Computed values

When Li4UZrN4 (C2/m) is calculated with r2SCAN, the total magnetization per formula unit is 0.00 μB.
We ran r2SCAN on Hf4NiIr (I422, tetragonal) (remark: the magnetic order is undecided) and found that its total magnetization per formula unit is 0.46 μB.
When Ta2B (ditantalum boride) (I4/m, tetragonal) is calculated with r2SCAN, the total magnetization per formula unit is 0.00 μB.
When K3PdNiO4 (Cmcm, orthorhombic) is calculated with r2SCAN, the total magnetization per formula unit is 0.00 μB.